Computed values

ZnSnP₂O₈ in C2/m
functional: DFT (r2SCAN)
volume of the conventional unit cell (Z = 2): 278.5 Å³

TiSiO₄ in F-43m
functional: CHGNet 0.3.0 (machine-learned potential)
volume of the conventional unit cell (24 atoms): 500.4 Å³

Pd₃In₂CuSn₂ in Pmm2
functional: DFT (PBEsol)
volume of the conventional unit cell: 146.6 Å³
number of formula units Z: 1

Ba₃CaS₄ in Cmmm
functional: vdW-DF-C09
volume of the conventional unit cell: 475.8 Å³
number of formula units Z: 2
volume per atom: 29.73 Å³

Ti4BCl6 in P-421m
functional: r2SCAN+U
volume of the conventional unit cell (22 atoms): 467.7 Å³
volume per atom: 21.26 Å³

Li₆PdBr₈ in Fm-3m
functional: r2SCAN+rVV10
volume of the conventional unit cell: 1282 Å³
number of atoms in the cell: 60

MgCoO₂ in Cm
functional: DFT (PBE)
volume of the conventional unit cell: 95.45 Å³
number of atoms in the cell: 8

K2Li2SeTe in P4mm
functional: DFT (PBEsol)
volume of the conventional unit cell (6 atoms): 158.8 Å³

CrRh₆Ag in P4/mmm
functional: MS-PBEl
volume of the conventional unit cell: 111.0 Å³
number of formula units Z: 1
volume per atom: 13.88 Å³

spinel ZnSc₂O₄
functional: rigid-ion Morse (force field)
volume of the conventional unit cell (Z = 8): 663.3 Å³

NbReS₃Se in P3m1
functional: PBE+D3(BJ)
volume of the conventional unit cell (6 atoms): 110.8 Å³

HfNbN₂ in C2
functional: DFT (PBEsol)
volume of the conventional unit cell: 350.1 Å³
number of formula units Z: 8

spinel Co₃O₄
functional: BLYP
volume of the conventional unit cell: 552.2 Å³
number of atoms in the cell: 56

LiGaSn in Fmmm
functional: hybrid DFT (HSE06)
volume of the conventional unit cell: 523.4 Å³
number of atoms in the cell: 24
volume per atom: 21.81 Å³

RbHS in Cmcm
functional: SevenNet-l3i5 (machine-learned potential)
volume of the conventional unit cell (Z = 4): 332.1 Å³

KAg₂VO₄ in I-42m
functional: DFT (PBEsol)
volume of the conventional unit cell (Z = 2): 237.4 Å³

Cu₂SnS₃ in Imm2
functional: r2SCAN+D3(BJ)-ATM
volume of the conventional unit cell: 236.7 Å³
number of atoms in the cell: 12

In₂AlGa₃As₄Sb₂ in P1
functional: hybrid DFT (HSE06)
volume of the conventional unit cell: 319.5 Å³
number of formula units Z: 1
volume per atom: 26.62 Å³

Pb₈Ge₇WF₄₈ in P-1
functional: PBE0
volume of the conventional unit cell: 1042 Å³
number of atoms in the cell: 64

Y3Au2Ga9 in Immm
functional: DFT (r2SCAN)
volume of the conventional unit cell (28 atoms): 527.2 Å³

LiAg₂Ge in Fm-3m
functional: DFT (PBEsol)
volume of the conventional unit cell (16 atoms): 250.1 Å³

ScCu4As2 in P42/mnm
functional: PET-OMat-S (machine-learned potential)
volume of the conventional unit cell (Z = 2): 207.4 Å³
volume per atom: 14.81 Å³

K₂MoO₄ in C2/m
functional: DFT (r2SCAN)
volume of the conventional unit cell: 506.2 Å³
number of atoms in the cell: 28

Ca₂MnSeO₆ in I4/m
functional: PET-OMat-S (machine-learned potential)
remark: not the ground state
volume of the conventional unit cell (20 atoms): 233.4 Å³

NiAl₄ in R-3m
functional: DFT (PBEsol)
volume of the conventional unit cell (hexagonal axes, Z = 3): 218.9 Å³

hcp Pt in P63/mmc
functional: MEAM (force field)
volume of the conventional unit cell: 30.10 Å³
number of atoms in the cell: 2

MnCoGa in I4mm
functional: HSE12s
remark: doubtful
volume of the conventional unit cell: 89.24 Å³
number of atoms in the cell: 6

PbB₂HfSe₆ in R-3
functional: r2SCAN+rVV10
volume of the conventional unit cell (hexagonal axes): 743.7 Å³
number of formula units Z: 3
volume per atom: 24.79 Å³

B20 RuSi
functional: DFT (PBEsol)
volume of the conventional unit cell: 103.2 Å³
number of formula units Z: 4

Ta₂HgC in P-3m1
functional: DFT (r2SCAN)
volume of the conventional unit cell: 124.2 Å³
number of formula units Z: 2
volume per atom: 15.52 Å³

RhNi₃Se₈ in P-3m1
functional: rVV10
volume of the conventional unit cell: 233.3 Å³
number of atoms in the cell: 12
volume per atom: 19.44 Å³

Ti3ZnN2 in P63/mmc
functional: DFT (PBEsol)
volume of the conventional unit cell (12 atoms): 139.7 Å³